tetragonal Mg$_{4}$IrZn (I4/mcm) | r2SCAN | V$_{zz}$ at the Mg nucleus: -2.43 ×10²¹ V/m² | (V$_{xx}$ − V$_{yy}$)/V$_{zz}$ at the Mg site: 0.98 | unsigned quadrupole coupling constant (QCC) of Mg: 11.7 MHz | highest nuclear quadrupole resonance frequency of magnesium: 3.10 MHz | V$_{zz}$ at the Zn nucleus: -9.84 ×10²¹ V/m² | (V$_{xx}$ − V$_{yy}$)/V$_{zz}$ at the Zn site: 0.00
C14 Laves phase NbFe$_{2}$ | r2SCAN | V$_{zz}$ at the Nb nucleus: 0.16 ×10²¹ V/m² | (V$_{xx}$ − V$_{yy}$)/V$_{zz}$ at the Nb site: 0.00 | unsigned quadrupole coupling constant (QCC) of Nb: 1.21 MHz | highest nuclear quadrupole resonance frequency of niobium: 0.201 MHz
orthorhombic Y$_{3}$GeS$_{6}$ (Cmc2$_{1}$) | r2SCAN | V$_{zz}$ at the Ge nucleus: 2.45 ×10²¹ V/m² | (V$_{xx}$ − V$_{yy}$)/V$_{zz}$ at the Ge site: 0.03 | unsigned quadrupole coupling constant (QCC) of Ge: 11.6 MHz | highest nuclear quadrupole resonance frequency of germanium: 1.93 MHz
trigonal CoVAsO$_{6}$ (P$\bar{3}$1c) | r²SCAN+U | V$_{zz}$ at the Co nucleus: 8.53 ×10²¹ V/m² | (V$_{xx}$ − V$_{yy}$)/V$_{zz}$ at the Co site: 0.00 | unsigned quadrupole coupling constant (QCC) of Co: 86.6 MHz | highest nuclear quadrupole resonance frequency of cobalt: 18.6 MHz | V$_{zz}$ at the V nucleus: 2.68 ×10²¹ V/m² | (V$_{xx}$ − V$_{yy}$)/V$_{zz}$ at the V site: 0.00
Eu-123 (Ba$_{2}$EuCu$_{3}$O$_{7}$) | r2SCAN | V$_{zz}$ at the Ba nucleus: -10.2 ×10²¹ V/m² | (V$_{xx}$ − V$_{yy}$)/V$_{zz}$ at the Ba site: 0.93 | unsigned quadrupole coupling constant (QCC) of Ba: 58.2 MHz | highest nuclear quadrupole resonance frequency of barium: 33.0 MHz
CsInF4 (Pbcm) | r2SCAN | V$_{zz}$ at the Cs nucleus: 8.10 ×10²¹ V/m² | (V$_{xx}$ − V$_{yy}$)/V$_{zz}$ at the Cs site: 0.55 | unsigned quadrupole coupling constant (QCC) of Cs: 0.672 MHz | highest nuclear quadrupole resonance frequency of cesium: 0.139 MHz | V$_{zz}$ at the In nucleus: -13.5 ×10²¹ V/m² | (V$_{xx}$ − V$_{yy}$)/V$_{zz}$ at the In site: 0.06
monoclinic Rb$_{2}$Na$_{2}$PaSe$_{4}$ (C2/m) | r²SCAN+rVV10 | V$_{zz}$ at the Rb nucleus: -1.31 ×10²¹ V/m² | (V$_{xx}$ − V$_{yy}$)/V$_{zz}$ at the Rb site: 0.37 | unsigned quadrupole coupling constant (QCC) of Rb: 4.23 MHz | highest nuclear quadrupole resonance frequency of rubidium: 2.16 MHz | V$_{zz}$ at the Na nucleus: 0.24 ×10²¹ V/m² | (V$_{xx}$ − V$_{yy}$)/V$_{zz}$ at the Na site: 0.01
orthorhombic HfNb$_{3}$B$_{4}$ (Pmm2) | r2SCAN | V$_{zz}$ at the Hf nucleus: -4.18 ×10²¹ V/m² | (V$_{xx}$ − V$_{yy}$)/V$_{zz}$ at the Hf site: 0.16 | unsigned quadrupole coupling constant (QCC) of Hf: 341 MHz | highest nuclear quadrupole resonance frequency of hafnium: 72.9 MHz
monoclinic C$_{2}$H$_{8}$I$_{6}$N$_{4}$S$_{2}$ (C2/c) | r²SCAN+rVV10 | V$_{zz}$ at the C nucleus: 2.89 ×10²¹ V/m² | (V$_{xx}$ − V$_{yy}$)/V$_{zz}$ at the C site: 0.17 | V$_{zz}$ at the S nucleus: -20.4 ×10²¹ V/m² | (V$_{xx}$ − V$_{yy}$)/V$_{zz}$ at the S site: 0.77 | unsigned quadrupole coupling constant (QCC) of S: 34.3 MHz | highest nuclear quadrupole resonance frequency of sulfur: 18.7 MHz
monoclinic C$_{12}$H$_{7}$FeNO$_{3}$S$_{3}$ (P2$_{1}$) | r²SCAN+rVV10 | V$_{zz}$ at the N nucleus: 3.34 ×10²¹ V/m² | (V$_{xx}$ − V$_{yy}$)/V$_{zz}$ at the N site: 0.58 | unsigned quadrupole coupling constant (QCC) of N: 1.65 MHz | highest nuclear quadrupole resonance frequency of nitrogen: 1.48 MHz | V$_{zz}$ at the Fe nucleus: 6.78 ×10²¹ V/m² | (V$_{xx}$ − V$_{yy}$)/V$_{zz}$ at the Fe site: 0.47
PaGe3 (Pm-3m) | r2SCAN | V$_{zz}$ at the Pa nucleus: 0.00 ×10²¹ V/m² | V$_{zz}$ at the Ge nucleus: 16.6 ×10²¹ V/m² | (V$_{xx}$ − V$_{yy}$)/V$_{zz}$ at the Ge site: 0.00 | unsigned quadrupole coupling constant (QCC) of Ge: 78.7 MHz | highest nuclear quadrupole resonance frequency of germanium: 13.1 MHz
rhombohedral Ni$_{2}$CoPdTe$_{6}$ (R3) | r2SCAN | V$_{zz}$ at the Co nucleus: 0.24 ×10²¹ V/m² | (V$_{xx}$ − V$_{yy}$)/V$_{zz}$ at the Co site: 0.00 | unsigned quadrupole coupling constant (QCC) of Co: 2.43 MHz | highest nuclear quadrupole resonance frequency of cobalt: 0.520 MHz | V$_{zz}$ at the Pd nucleus: 0.55 ×10²¹ V/m² | (V$_{xx}$ − V$_{yy}$)/V$_{zz}$ at the Pd site: 0.00
monoclinic Rb$_{3}$GdP$_{2}$S$_{8}$ (P2$_{1}$) | r²SCAN+rVV10 | V$_{zz}$ at the Gd nucleus: -10.0 ×10²¹ V/m² | (V$_{xx}$ − V$_{yy}$)/V$_{zz}$ at the Gd site: 0.08 | unsigned quadrupole coupling constant (QCC) of Gd: 308 MHz | highest nuclear quadrupole resonance frequency of gadolinium: 154 MHz
tetragonal CdGeBi$_{2}$ (I$\bar{4}$2d) | r²SCAN+rVV10 | V$_{zz}$ at the Bi nucleus: -54.8 ×10²¹ V/m² | (V$_{xx}$ − V$_{yy}$)/V$_{zz}$ at the Bi site: 0.66 | unsigned quadrupole coupling constant (QCC) of Bi: 559 MHz | highest nuclear quadrupole resonance frequency of bismuth: 89.8 MHz
tetragonal Zr$_{2}$PtBe$_{2}$ (P4/mbm) | r2SCAN | V$_{zz}$ at the Zr nucleus: -8.34 ×10²¹ V/m² | (V$_{xx}$ − V$_{yy}$)/V$_{zz}$ at the Zr site: 0.45 | unsigned quadrupole coupling constant (QCC) of Zr: 35.5 MHz | highest nuclear quadrupole resonance frequency of zirconium: 10.3 MHz | V$_{zz}$ at the Be nucleus: 0.09 ×10²¹ V/m² | (V$_{xx}$ − V$_{yy}$)/V$_{zz}$ at the Be site: 0.61
monoclinic Tl$_{2}$CaThSe$_{4}$ (P2/m) | r²SCAN+rVV10 | V$_{zz}$ at the Ca nucleus: 0.75 ×10²¹ V/m² | (V$_{xx}$ − V$_{yy}$)/V$_{zz}$ at the Ca site: 0.22 | unsigned quadrupole coupling constant (QCC) of Ca: 0.741 MHz | highest nuclear quadrupole resonance frequency of calcium: 0.158 MHz | V$_{zz}$ at the Th nucleus: -13.3 ×10²¹ V/m² | (V$_{xx}$ − V$_{yy}$)/V$_{zz}$ at the Th site: 0.96
monoclinic Sr$_{6}$As$_{2}$PSe (P2$_{1}$/c) | r²SCAN+rVV10 | V$_{zz}$ at the Se nucleus: 5.06 ×10²¹ V/m² | (V$_{xx}$ − V$_{yy}$)/V$_{zz}$ at the Se site: 0.99
rhombohedral BaCeO3 (R-3c) | r2SCAN | V$_{zz}$ at the O nucleus: 1.22 ×10²¹ V/m² | (V$_{xx}$ − V$_{yy}$)/V$_{zz}$ at the O site: 0.63 | unsigned quadrupole coupling constant (QCC) of O: 0.758 MHz | highest nuclear quadrupole resonance frequency of oxygen: 0.213 MHz
tetragonal Ba$_{2}$Ca$_{2}$Zn (I4/mmm) | r2SCAN | V$_{zz}$ at the Zn nucleus: 0.93 ×10²¹ V/m² | (V$_{xx}$ − V$_{yy}$)/V$_{zz}$ at the Zn site: 0.00 | unsigned quadrupole coupling constant (QCC) of Zn: 2.76 MHz | highest nuclear quadrupole resonance frequency of zinc: 0.827 MHz
hexagonal Pr$_{3}$UO$_{6}$Cl$_{3}$ (P6$_{3}$/m) | r2SCAN | V$_{zz}$ at the U nucleus: -106 ×10²¹ V/m² | (V$_{xx}$ − V$_{yy}$)/V$_{zz}$ at the U site: 0.00 | V$_{zz}$ at the O nucleus: 1.14 ×10²¹ V/m² | (V$_{xx}$ − V$_{yy}$)/V$_{zz}$ at the O site: 0.19 | unsigned quadrupole coupling constant (QCC) of O: 0.707 MHz | highest nuclear quadrupole resonance frequency of oxygen: 0.211 MHz
orthorhombic KUSbO$_{6}$ (Ima2) | r2SCAN | V$_{zz}$ at the Sb nucleus: -2.94 ×10²¹ V/m² | (V$_{xx}$ − V$_{yy}$)/V$_{zz}$ at the Sb site: 0.44 | unsigned quadrupole coupling constant (QCC) of Sb: 38.6 MHz | highest nuclear quadrupole resonance frequency of antimony: 11.2 MHz
tetragonal Pd$_{8}$In$_{2}$Se (P4/mmm) | r2SCAN | V$_{zz}$ at the In nucleus: -0.81 ×10²¹ V/m² | (V$_{xx}$ − V$_{yy}$)/V$_{zz}$ at the In site: 0.00 | unsigned quadrupole coupling constant (QCC) of In: 15.1 MHz | highest nuclear quadrupole resonance frequency of indium: 2.51 MHz | V$_{zz}$ at the Se nucleus: 0.76 ×10²¹ V/m² | (V$_{xx}$ − V$_{yy}$)/V$_{zz}$ at the Se site: 0.00
orthorhombic Y$_{2}$PdSi$_{3}$ (Fmmm) | r2SCAN | V$_{zz}$ at the Pd nucleus: 6.58 ×10²¹ V/m² | (V$_{xx}$ − V$_{yy}$)/V$_{zz}$ at the Pd site: 0.02 | unsigned quadrupole coupling constant (QCC) of Pd: 105 MHz | highest nuclear quadrupole resonance frequency of palladium: 31.5 MHz
orthorhombic Hf$_{6}$MoIr$_{5}$ (Cmmm) | r2SCAN | V$_{zz}$ at the Mo nucleus: 1.21 ×10²¹ V/m² | (V$_{xx}$ − V$_{yy}$)/V$_{zz}$ at the Mo site: 0.28 | unsigned quadrupole coupling constant (QCC) of Mo: 0.641 MHz | highest nuclear quadrupole resonance frequency of molybdenum: 0.189 MHz